DFT results

Formula & Space group & Functional & F_vib(50 K) [meV/atom] & F_vib(100 K) [meV/atom] & F_vib(200 K) [meV/atom] & F_vib(298 K) [meV/atom] & F_vib(600 K) [meV/atom] & F_vib(1000 K) [meV/atom] \\
\hline
monoclinic CsAuPSeS2 & C2/m & r2SCAN+rVV10 & 35 & 29 & 4 & -30 & -175 & -427 \\
monoclinic MnTaO4 & C2/m & r2SCAN+U & 70 & 68 & 60 & 44 & -41 & -207 \\
rhombohedral Ca3Ni3PdO8 & R-3m & r2SCAN+U & 62 & 61 & 54 & 39 & -45 & -213 \\
triclinic Pr2(C2O4)(HPO3)2·4H2O & P-1 & r2SCAN & 161 & 159 & 150 & 136 & 67 & -69 \\
LaHfTaO6 & P-31c & r2SCAN & 63 & 60 & 49 & 30 & -64 & -245 \\
hexagonal Ca5V3O13 & P63/m & r2SCAN & 67 & 66 & 55 & 37 & -54 & -230 \\
monoclinic La3YFe4O12 & Pm & r2SCAN+U & 58 & 56 & 46 & 29 & -64 & -244 \\
cubic perovskite CsHgF3 & Pm-3m & r2SCAN & 24 & 17 & -10 & -48 & -208 & -481 \\
tetragonal BaMn2As2 & I4/mmm & r2SCAN & 26 & 21 & -2 & -36 & -184 & -439 \\
triclinic Na4PbO4 & P-1 & r2SCAN & 47 & 45 & 31 & 9 & -100 & -302 \\
tetragonal Na3CoO2 & P42/mnm & r2SCAN & 46 & 44 & 29 & 5 & -108 & -316 \\
BaIr2P2 & I4/mmm & r2SCAN & 35 & 30 & 10 & -19 & -153 & -389 \\